crystal  symmetry  case  method  remark  surface electron affinity [eV]
YOF  Pnma  (100) surface, ending in F over Y, from the bulk band edges  r2SCAN  -  -0.37
PtSSe  Cm, No. 8  two-dimensional crystal, 2L  HISS+SOC  doubtful: this k-mesh is coarse for a metal  4.21
BaNi₂S₄(100) surface  P2₁/m, No. 11  S termination above S and 2 Ni, from the bulk band edges  HSE06  -  4.16
Ge₂SiS₄(010) surface  P2₁/c, No. 14  S termination above 2 S, from the bulk band edges  r2SCAN+rVV10  -  3.67